DFT results

Within DFT-PBEsol, N₃SrZr₂ (space group P3̄m1) is found to have a conventional cell volume (6 atoms) of 79.92 Å³.
As₃Ge₂SbSn₄ (space group P3m1) was studied in DFT-r2SCAN, where its cell volume V (10 atoms) equals 298.5 Å³.
GeIr₄Si (space group R3̄m) was studied in MACE-MPA-0 (machine-learned potential), where its cell volume V (hexagonal axes) equals 280.7 Å³ and its number of formula units Z equals 3.
MgPt₂Ta (space group Pmm2) was studied in DFT-PBEsol, where its unit-cell volume (4 atoms) equals 63.50 Å³.
Within DFT-r2SCAN, CoPt3 (space group R-3m) is found to have a conventional cell volume (hexagonal axes) of 173.2 Å³, a number of formula units Z of 3 and a volume per atom of 14.43 Å³.
CaO2 (space group C2/c) was studied in AM05, where its conventional cell volume (Z = 4) equals 152.3 Å³ and its volume per atom equals 12.69 Å³.
Within DFT-r2SCAN, BeBi₂Si (space group I4̄2d) is found to have a unit-cell volume of 435.9 Å³, a number of atoms in the cell of 16 and a volume per atom of 27.24 Å³.
Within DFT-HSE06, cubic Al₃Zr is found to have a conventional cell volume (Z = 1) of 68.16 Å³ and a volume per atom of 17.04 Å³.